First-principles data

compound; symmetry; functional; result
rhombohedral ordered In₀.₅Ga₀.₅S; R3m, rhombohedral; HSE06+D3(BJ); unit cell volume (hexagonal axes, 24 atoms) 551.3 Å³
monoclinic AlWO₄; P2₁/c, monoclinic; r²SCAN+U; "unit cell volume 121.7 Å³; number of formula units Z 2"